Compound; Space group; Theory; Total magnetic moment per formula unit [μB]
Cu₄ZrTe₄ (copper zirconium telluride); #215; r²SCAN+rVV10; 0.00